First-principles data

Crystal & Symmetry & Functional & Shear elastic modulus [GPa] & E [GPa] & Poisson ratio (ν) & ρ$_{calc}$ [g/cm^3] & Bulk modulus under hydrostatic loading [GPa] & Universal anisotropy \\
\hline
AlCu$_5$Y$_6$ & Cmmm & r2SCAN & 33.4 & 86.8 & 0.30 & 5.70 & 71.9 & 0.11 \\
IrNiS$_4$ & P2$_1$/c & r2SCAN & 85.3 & 207 & 0.22 & 6.79 & 121 & 0.26 \\
Sn$_2$ZnNi$_4$Y & R$\bar{3}$m & r2SCAN & 41.7 & 112 & 0.34 & 8.21 & 112 & 0.45 \\
Sc$_4$BSe$_3$ & Cmmm & r2SCAN & 62.7 & 153 & 0.22 & 4.63 & 90.9 & 0.13 \\
Sc3PdSi3 & C2/m & r2SCAN & 71.7 & 179 & 0.25 & 4.41 & 117 & 0.11 \\
LaMg2Cu2 & C2/m & r2SCAN & 23.5 & 61.8 & 0.32 & 4.80 & 55.8 & 1.2 \\
Ga$_4$IrMg & Pmma & r2SCAN & 41.6 & 109 & 0.31 & 8.01 & 96.7 & 0.33 \\
Ga$_3$CuBa & I4mm & r2SCAN & 35.4 & 88.3 & 0.25 & 6.40 & 58.2 & 0.63 \\